Simulation summary

| crystal | symmetry | functional | result |
|---|---|---|---|
| magnesite (MgCO3) | R-3c | r2SCAN | unit cell volume (hexagonal axes, 30 atoms) 278.4 Å³ |
| V3Ni6Ga | P2_1/m | r2SCAN | unit cell volume (20 atoms) 228.6 Å³ |
| Li2CdSiSe2Te2 | Fmm2 | r2SCAN | unit cell volume 867.4 Å³; number of atoms in the cell 32 |
| Ga2Al2BP5 | Cm | GFN1-xTB (tight binding) | unit cell volume 395.5 Å³; number of formula units Z 2; volume per atom 19.78 Å³ |
| Cu2Ga2SSe3 | C2 | AM05 | unit cell volume 341.4 Å³; number of atoms in the cell 16 |
| lithium chloride | P6_3/mmc | PET-OMAD-S+D3(BJ) (machine-learned potential) | unit cell volume 65.41 Å³; number of atoms in the cell 4 |
| MgMn2Ni9 | P4/mmm | r2SCAN | unit cell volume (Z = 1) 136.0 Å³; volume per atom 11.33 Å³ |
| BaSrCa2Sb2O | I4mm | PBEsol | unit cell volume (14 atoms) 396.4 Å³ |
| Li2ZnGeS4 | Pmn21 | r2SCAN | unit cell volume 318.6 Å³; number of atoms in the cell 16; volume per atom 19.91 Å³ |
| Ba2MnMoO6 | P4/mmm | r²SCAN+rVV10 | unit cell volume (Z = 1) 131.5 Å³ |
| cubic barium stannate | Pm-3m | r2SCAN | unit cell volume 70.51 Å³; number of atoms in the cell 5; volume per atom 14.10 Å³ |
| L12 YbPd3 | - | r2SCAN | unit cell volume (Z = 1) 67.72 Å³ |
| Ba2Sc2Se5 | P-3m1 | r2SCAN | unit cell volume 266.9 Å³; number of atoms in the cell 9; volume per atom 29.66 Å³ |
| lanthanum aluminate | I4/mcm | vdW-DF-cx | unit cell volume (Z = 4) 218.9 Å³ |
| AlB2As3 | I-4m2 | PBEsol | unit cell volume (12 atoms) 196.4 Å³; volume per atom 16.37 Å³ |
| double perovskite Sr2YIrO6 | P2_1/c | r2SCAN | unit cell volume 274.6 Å³; number of atoms in the cell 20; volume per atom 13.73 Å³ |